DFT results

1. Y2SiO4Se (space group Pbcm): r2SCAN electron mass parallel to the a-axis 0.95 m0, electron effective mass along [001] 2.2 m0, b-axis electron effective mass 3.5 m0
2. orthorhombic PbCdCoO4 (space group Imma, orthorhombic): r²SCAN+U b-axis electron effective mass 0.26 m0, electron effective mass along [001] 0.28 m0, electron mass parallel to the a-axis 0.30 m0
3. rhombohedral KAg2AsCl6 (space group R3, rhombohedral): r²SCAN+rVV10 effective mass of electrons in the (001) plane 1.3 m0, electron effective mass along [001] 3.5 m0
4. triclinic LiNbAs2O7 (space group P1, triclinic): r2SCAN electron effective mass me* at 22° to [110] 1.9 m0, electron effective mass me* at 17° to [1−1−1] 3.9 m0, electron effective mass me* at 22° to [101] 18 m0
5. monoclinic Na2CuMgF6 (space group P2_1/c, monoclinic): r2SCAN b-axis electron effective mass 7.2 m0, electron effective mass along a direction 7° from [001] 7.6 m0, effective electron mass at 7° to the a* axis 12 m0
6. hexagonal WMo2Se6 (space group P-6m2, hexagonal): r²SCAN+rVV10 effective mass of electrons in the (001) plane 0.66 m0, electron effective mass along [001] 0.65 m0
7. tetragonal Cu2MgGeTe4 (space group I-42m, tetragonal): r²SCAN+rVV10 effective mass of electrons in the (001) plane 0.29 m0, electron effective mass along [001] 0.44 m0
8. rhombohedral CaBiO3 (space group R3, rhombohedral): r2SCAN effective mass of electrons in the (001) plane 8.5 m0, electron effective mass along [001] 7.5 m0
9. triclinic C32H28Co3N6O10 (space group P-1, triclinic): r²SCAN+rVV10 effective electron mass at 7° to the a direction 3.3 m0, effective mass of electrons (7° from the normal to the a–c plane) 7.7 m0
10. rhombohedral Ni2HfGeO6 (space group R3, rhombohedral): r²SCAN+U effective mass of electrons in the (001) plane 10 m0, electron effective mass along [001] 6.9 m0
11. orthorhombic NiGeF4 (space group Pmn2_1, orthorhombic): r²SCAN+U electron mass parallel to the a-axis 2.7 m0, electron effective mass along [001] 6.2 m0
12. Rb2CuClF3 (space group Aea2): r2SCAN electron mass parallel to the a-axis 11 m0, b-axis electron effective mass 15 m0, electron effective mass along [001] 41 m0
13. monoclinic C12H16FeN2O8 (space group C2/m, monoclinic): r²SCAN+rVV10 effective electron mass at 10° to the a* axis 2.1 m0, b-axis electron effective mass 3.4 m0, electron effective mass along a direction 10° from [001] 3.8 m0
14. Ca2MnCl6 (space group Pnnm): r²SCAN+U+rVV10 b-axis electron effective mass 2.4 m0, electron effective mass along [001] 3.1 m0, electron mass parallel to the a-axis 6.6 m0
15. orthorhombic Ba2CrS4 (space group Pnma, orthorhombic): r²SCAN+rVV10 b-axis electron effective mass 0.97 m0, electron mass parallel to the a-axis 1.2 m0, electron effective mass along [001] 1.9 m0
16. trigonal RbInCrBr6 (space group P312, trigonal): r²SCAN+U+rVV10 effective mass of electrons in the (001) plane 12 m0